According to r²SCAN+rVV10, the interface between CuAu(101) and CdF2(110) (remark: this method failed a lab check: a work of adhesion's change between two substrates) has a work of interfacial separation per unit area of 0.96 J/m², a work of adhesion (capped at twice the metal surface energy) of 0.96 J/m² and a contact angle of 109 deg.

According to r²SCAN, Ti10Sb7 (space group P-31m) has a bandwidth of hyperbolic dispersion of 0.00 eV and a ⟨ε_2^inter⟩ (800–2500 nm) of 41.

At the r²SCAN+rVV10 level, CsTlAs (space group C2/m) shows an EFG V_zz (As) of 17.0 ×10²¹ V/m², an electric field gradient asymmetry η at the arsenic nucleus of 0.58, an As quadrupolar coupling magnitude of 128 MHz and a highest As NQR frequency of 67.6 MHz.

According to r²SCAN, Eu2H3Br (space group P-3m1) (at a temperature of 300 K) has an upper cut-off frequency enclosing 50% of the integrated spectral thermal conductivity κ(ω) of 61 1/cm and an upper cut-off frequency enclosing 90% of the integrated spectral thermal conductivity κ(ω) of 101 1/cm.

At the r²SCAN+rVV10 level, C7H8N2O4 (space group P-1) shows a second-order elastic constant C24 of -2.6 GPa, a second-order elastic constant C25 of -1.9 GPa, a second-order elastic constant C26 of -0.1 GPa, a second-order elastic constant C34 of -10.6 GPa, a second-order elastic constant C35 of -8.7 GPa and a second-order elastic constant C36 of 4.0 GPa.

According to r²SCAN, Hf4ZrTi3O4 (space group Cm) (biaxial ε_∥ = -1.6%, (010) plane) has a lattice parameter along the a axis of 9.936 Å, a b lattice parameter of 6.323 Å, a unit cell dimension c of 7.257 Å, a density of 10.08 g/cc, a mean nearest-neighbour (NN) spacing of 2.185 Å and a minimum distance from O to its nearest neighbors of 2.121 Å.

At the r²SCAN level, NiIr2S4 (space group Fd-3m) shows a number of electrons in occupied 3d states per Ni atom of 8.7, a Ni 3d-band center vs. E_F (occupied states) of -1.97 eV, a number of electrons in occupied 5d states per Ir atom of 7.6, an Ir 5d-band center vs. E_F (occupied states) of -3.13 eV, a number of electrons in occupied 3p states per S atom of 4.4 and a S 3p-band center vs. E_F (occupied states) of -4.71 eV.

At the r²SCAN level, the 99Ru Mössbauer spectrum of ZrRu2RhB (space group P4/mmm) shows a Ru isomer shift δ (vs. Ru metal) of -0.22 mm/s, a Ru quadrupole coupling constant of -0.52 mm/s, an EFG V_zz (Ru) of -6.73 ×10²¹ V/m² and an electric field gradient asymmetry η at the ruthenium nucleus of 0.86.

According to r²SCAN+rVV10, C12H8Cl2N4Pd (space group P21/c) has a ΔE_hull of 314 meV atom⁻¹, a cohesive energy of 5.09 eV per atom and a density of 1.88 g/cc.

At the r²SCAN+rVV10 level, CdZn2Te3 (space group Cc) (at a temperature of 300 K) shows a κ_ph of 5.9 W m-1 K-1, an isotopically pure lattice thermal conductivity of 6.0 W m-1 K-1, a κ_L at 100 nm grain size of 2.5 W m-1 K-1, a lattice thermal diffusivity (D_lat) of 4.4 mm²/s, a C_V of 1.33 MJ/(m³ K) and an anharmonic linewidth/frequency (heat-capacity-weighted, %) of 1.3.

According to r²SCAN with HSE06 band edges, a native Pb interstitial (Pb_i) in PbB4O7 (space group Pmn21) (in the growth limit that most favours this defect) (remark: further charges may be stable) has a defect formation energy ΔH_D,q (q = +2, E_F = E_V) of 2.02 eV, a defect formation energy ΔH_D,q (q = +1, E_F = E_V) of 5.61 eV and a defect formation energy ΔH_D,q (q = 0, E_F = E_V) of 9.62 eV.

According to r²SCAN, the (101) In3VO7 surface (space group Cmcm) (remark: may be polar) has a surface energy γ of 1.08 J/m².